1. SrGaSn (P3m1): DFT-r2SCAN E_hull 32 meV/atom, cohesion energy 3.23 eV per atom, total DOS at the Fermi energy 0.37 per eV per atom, bare Sommerfeld coefficient 2.61 mJ/(mol K²), mass per unit volume 5.30 g/cc, ΔHf (incl. SOC) -0.604 eV per atom
2. MgSnS2 (Pnma, #62): r²SCAN+rVV10, harmonic first phonon band gap edge ratio from r2SCAN (upper/lower, 1 when there is no gap) 1, DFT-r2SCAN zero point energy 36.5 meV/atom, vibrational contribution to the entropy at 298 K using the r²SCAN functional 129.6 J/(mol K)
3. CuAl2-type Fe2B, under 4 GPa pressure: PBEsol+DMFT Sommerfeld coefficient γ 41.07 mJ/(mol K²); vs experimental value: Fe2B (I4/mcm) at ambient pressure: Sommerfeld coefficient = 10.641 mJ/(mol K²)
4. Sr2Ni3CuGe4 (P-4m2, #115): DFT-r2SCAN E_hull 45 meV/atom, cohesion energy 4.14 eV per atom, total DOS at the Fermi energy 0.50 per eV per atom, bare Sommerfeld coefficient 11.9 mJ/(mol K²), mass per unit volume 6.70 g/cc
5. Ba2InGaSe5 (Cmc21, #36): r²SCAN+rVV10 S_vib at 50 K 64.8 J/(mol K), S_vib at 100 K 160.2 J/(mol K), S_vib at 200 K 293.4 J/(mol K), S_vib at 298 K 378.9 J/(mol K), S_vib at 600 K 532.8 J/(mol K), S_vib at 1000 K 646.2 J/(mol K)
6. antifluorite K2S: r²SCAN+rVV10, harmonic, at constant volume constant-volume heat capacity at 298 K (r2SCAN, harmonic approximation) 72.0 J/(mol K); vs experimental value: heat capacity = 74.7 J/(mol K) (298 K)
7. Sr2TiRuO6 (P4/mmm, #123), P4/mmm ordered phase, 33% dissimilar pairs: PBEsol+DMFT Sommerfeld coefficient γ 19.92 mJ/(mol K²)
8. FeRh4CuGa2 (P4/mmm, #123): DFT-r2SCAN E_hull 0.0 meV/atom, cohesion energy 5.00 eV per atom, total DOS at the Fermi energy 0.35 per eV per atom, bare Sommerfeld coefficient 6.72 mJ/(mol K²), mass per unit volume 10.53 g/cc
9. Cd4ZnS5 (I-4, #82): r²SCAN+rVV10, harmonic, at constant volume constant-volume heat capacity at 298 K (r2SCAN, harmonic approximation) 230 J/(mol K)
10. Hf2MoSi2 (P4/mbm, #127): DFT-r2SCAN E_hull 0.0 meV/atom, cohesion energy 6.35 eV per atom, total DOS at the Fermi energy 0.27 per eV per atom, bare Sommerfeld coefficient 3.20 mJ/(mol K²), mass per unit volume 10.19 g/cc, ΔHf (incl. SOC) -0.816 eV per atom
11. Ta5Ru6Cu (Immm, #71): DFT-r2SCAN E_hull 6 meV/atom, cohesion energy 7.17 eV per atom, total DOS at the Fermi energy 0.55 per eV per atom, bare Sommerfeld coefficient 15.5 mJ/(mol K²), mass per unit volume 14.34 g/cc, ΔHf (incl. SOC) -0.387 eV per atom
12. Bi3S4 (R-3m): r²SCAN+rVV10 E_hull 113 meV/atom, cohesion energy 3.17 eV per atom, total DOS at the Fermi energy 0.32 per eV per atom, bare Sommerfeld coefficient 5.32 mJ/(mol K²), mass per unit volume 6.84 g/cc, ΔHf (incl. SOC) -0.244 eV per atom